compound  space group  method  result
strontium nitride iodide  R-3m, rhombohedral  SevenNet-0 (machine-learned potential)  unit cell volume (hexagonal axes, 12 atoms) 330.7 Å³
Ni3Sn  Pmmn, orthorhombic  SevenNet-l3i5 (machine-learned potential)  volume of the unit cell (8 atoms) 103.4 Å³; volume per atom 12.92 Å³
Hf2Si4TaV  Pmm2, orthorhombic  DFT (PBEsol)  unit cell volume (8 atoms) 124.2 Å³; volume per atom 15.53 Å³
Y3Ir4Tl2  I4/mmm  r2SCAN meta-GGA  volume of the conventional unit cell 376.2 Å³; number of formula units Z 2
CuPt-ordered AsGa2P  -  rSCAN  volume of the unit cell (hexagonal axes) 260.4 Å³; number of atoms in the cell 12
BiCuS2  Cmc2_1, orthorhombic  r2SCAN meta-GGA  unit-cell volume (Z = 4) 357.1 Å³
CuKO  I4/mmm, tetragonal  PBEsol+U  unit cell volume 458.8 Å³; number of atoms in the cell 24
ScGaO3  P63/mmc  DFT (PBE)  unit cell volume 113.8 Å³; number of atoms in the cell 10
La4Cr3Os3O18  Cm  r2SCAN meta-GGA  cell volume 692.7 Å³; number of formula units Z 2
GaIn3N8Sc4  Pm, monoclinic  r2SCAN meta-GGA  unit cell volume (16 atoms) 187.1 Å³
PbSb2Zn  I-42d, tetragonal  HISS  unit cell volume 518.4 Å³; number of atoms in the cell 16; volume per atom 32.40 Å³
Pb3SnSe4  Pm-3m  r²SCAN+rVV10  volume of the conventional unit cell 227.6 Å³; number of atoms in the cell 8